Task: estimate the r²SCAN result for Y2CoPt [Pmc21].
Answer: magnitude of ms(Co) with SOC 1.59 μB

Task: estimate the r²SCAN+rVV10 result for K2TlNpBr6 [P2_1/c, no. 14].
Answer: magnitude of ms(Np) with SOC 3.63 μB and net spin magnetisation including spin-orbit coupling 3.88 μB per formula unit